First-principles data

Calculations on U4Os7Ge6 [Im-3m] with r2SCAN meta-GGA yield a U spin moment magnitude (with SOC) of 1.54 Bohr magnetons, an Os spin moment magnitude (with SOC) of 0.17 Bohr magnetons and a total m_s (with SOC) of 6.18 μB per formula unit.

With r2SCAN meta-GGA, we obtain for BiRhIrO6 [P42nm] an Ir spin moment magnitude (with SOC) of 0.39 Bohr magnetons.

Calculations on Ti2CrIr [Fm-3m] with r2SCAN meta-GGA yield a Ti spin moment magnitude (with SOC) of 0.41 Bohr magnetons, a Cr spin moment magnitude (with SOC) of 1.66 Bohr magnetons and a total m_s (with SOC) of 0.84 μB per formula unit.

With r2SCAN+U+rVV10, we obtain for NaMnI3 [P21/m] a Mn spin moment magnitude (with SOC) of 4.61 Bohr magnetons.

With r2SCAN meta-GGA, we obtain for Np2O2Se [P-3m1] a Np spin moment magnitude (with SOC) of 3.15 Bohr magnetons.

Calculations on K2CuPu3O12 [C2/m] with r2SCAN meta-GGA yield a Cu spin moment magnitude (with SOC) of 0.54 Bohr magnetons.

Calculations on VPdAu2 [P21/m] with r2SCAN meta-GGA yield a V spin moment magnitude (with SOC) of 2.09 Bohr magnetons.

Calculations on CoNi2Pt6 [Fmmm] with r2SCAN meta-GGA yield a Co spin moment magnitude (with SOC) of 2.26 Bohr magnetons, a Ni spin moment magnitude (with SOC) of 1.02 Bohr magnetons, a Pt spin moment magnitude (with SOC) of 0.31 Bohr magnetons and a total m_s (with SOC) of 5.87 μB per formula unit.

With r2SCAN meta-GGA, we obtain for VPt2Zn [I4/mmm] a V spin moment magnitude (with SOC) of 1.80 Bohr magnetons.

With r2SCAN+rVV10, we obtain for TlAgReCl6 [P-31c] a Re spin moment magnitude (with SOC) of 1.74 Bohr magnetons.

Calculations on Rb3NpCl7 [Cm] with r2SCAN+rVV10 yield a Np spin moment magnitude (with SOC) of 2.73 Bohr magnetons and a total m_s (with SOC) of 2.87 μB per formula unit.

With r2SCAN+rVV10, we obtain for BaU2Te5 [I4/mcm] a U spin moment magnitude (with SOC) of 2.02 Bohr magnetons.